Crystal, Symmetry, Method, Result
tetragonal TaPd12In3, "P4/mmm, #123", DFT-r2SCAN, energy above the convex hull 7 meV atom⁻¹; E_coh 4.54 eV atom⁻¹; N(EF) 0.34 per eV per atom; bare electronic specific heat coefficient γ 13.0 mJ/(mol K²); density ρ 11.85 g cm⁻³; formation energy E_f calculated with spin–orbit coupling (SOC) -0.515 eV atom⁻¹
rhombohedral Cr9Ru4, "R-3m, #166", DFT-r2SCAN, energy above the convex hull 223 meV atom⁻¹; E_coh 4.13 eV atom⁻¹; N(EF) 0.76 per eV per atom; bare electronic specific heat coefficient γ 23.4 mJ/(mol K²); density ρ 8.91 g cm⁻³
SrCaNiZn, R3m, r2SCAN+rVV10, energy above the convex hull 32 meV atom⁻¹; E_coh 2.83 eV atom⁻¹; N(EF) 0.59 per eV per atom; bare electronic specific heat coefficient γ 5.52 mJ/(mol K²); density ρ 3.68 g cm⁻³
tetragonal ScZr2AlN, "P4/mmm, #123", DFT-r2SCAN, energy above the convex hull 80 meV atom⁻¹; E_coh 5.81 eV atom⁻¹; N(EF) 0.63 per eV per atom; bare electronic specific heat coefficient γ 7.40 mJ/(mol K²); density ρ 5.13 g cm⁻³